Computed values

Within r²SCAN+rVV10, indium tin sulfide (In2Sn2S5) (P21/m, #11) is found to have a volume of the conventional unit cell (18 atoms) of 409.5 Å³ and a volume per atom of 22.75 Å³.
Within PET-OMAD-S (machine-learned potential), the Rh-Pt-Au-Zn compound Rh5PtAu2Zn4 (I4/mmm, #139) is found to have a volume of the conventional unit cell (24 atoms) of 334.8 Å³ and a volume per atom of 13.95 Å³.
Within DFT (r2SCAN), TiRuRhAl (P4mm) is found to have a volume of the conventional unit cell of 55.64 Å³, a number of atoms in the cell of 4 and a volume per atom of 13.91 Å³.
Within DFT (r2SCAN), Dy2MgPd2 (P4/mbm) is found to have a volume of the conventional unit cell of 219.8 Å³ and a number of formula units Z of 2.